Calculated properties

Ni3Pt2 in R-3m, no. 166 was studied in r2SCAN+SOC, where its spin magnetisation equals 0.54 T.
Within r2SCAN+SOC, Y3MnNi8 in R3m, no. 160 is found to have a spin magnetisation of 0.37 T.